First-principles data

Calculations on CuNi4AlSe8 (space group F-43m) with PBEsol yield a conventional cell volume of 1021 Å³ and a number of atoms in the cell of 56.

With PBEsol, we obtain for Na2PbClF6 (space group Fm-3m) a conventional cell volume (Z = 4) of 822.0 Å³.

Calculations on MgTe (space group Fm-3m) with PBEsol (remark: doubtful: two programs disagree under PBEsol) yield a conventional cell volume of 205.5 Å³ and a number of atoms in the cell of 8.

With r2SCAN+rVV10, we obtain for PbHfS3 (space group Pnma) a conventional cell volume (20 atoms) of 469.2 Å³ and a volume per atom of 23.46 Å³.

With vdW-DF3-opt2, we obtain for CaCuZnAl (space group R3m) a conventional cell volume (hexagonal axes, 12 atoms) of 233.9 Å³.

With rev-vdW-DF2, we obtain for PbTe (space group Cmcm) a conventional cell volume (Z = 4) of 271.5 Å³.

Calculations on CrSi2 (space group I4/mmm) with PBEsol yield a conventional cell volume of 69.67 Å³, a number of formula units Z of 2 and a volume per atom of 11.61 Å³.

Calculations on YNiAl (space group Pnma) with r²SCAN yield a conventional cell volume of 216.2 Å³ and a number of atoms in the cell of 12.